DFT results

We ran r2SCAN+U on Fe2 O5 Sr3 in Immm, no. 71 and found that its mean free path at which the normalized cumulative κph reaches 0.5 at room temperature in r²SCAN+U BTE calculations is 21.5 nm and its r2SCAN+U BTE 4ph share of heat-carrying phonon scattering at room temperature is 6.9 %.

We ran r2SCAN+U on Fe7 O20 P4 in P-1, no. 2 and found that its mean free path at which the normalized cumulative κph reaches 0.5 at room temperature in r²SCAN+U BTE calculations is 14.6 nm and its r2SCAN+U BTE 4ph share of heat-carrying phonon scattering at room temperature is 16.0 %.